Computed values

| Crystal | Space group | System | Method | Result |
|---|---|---|---|---|
| La2WN4 | No. 70 | - | DFT (r2SCAN) | conduction-band effective mass along a 0.30 m0; electron effective mass along b 0.56 m0; c-axis electron effective mass 0.76 m0 |
| Sc2Te | No. 62 | absolute temperature 300 K | DFT (r2SCAN) | phonon frequency below which 50% of the heat is carried 45 cm⁻¹; phonon frequency below which 90% of the heat is carried 97 cm⁻¹ |